DFT results

r2SCAN with HSE06 band edges gives a copper vacancy in Sr₉Cu₂Zn₄O₁₄ (C2/m) a (0/+) defect level above the top of the valence band of 0.80 eV, a (0/+) defect level below the bottom of the conduction band of 2.83 eV, a (−/0) defect level above the top of the valence band of 0.91 eV and a (−/0) defect level below the bottom of the conduction band of 2.72 eV.
DFT (LDA) predicts that Cu₂VTeS₃ (Cm) (+1.5% biaxial strain in the (001) plane, other dimensions held) has a computed Eg of 0.00 eV.